DFT results

* Ca3C3Se (space group #65): HSE06 computed energy band gap 1.01 eV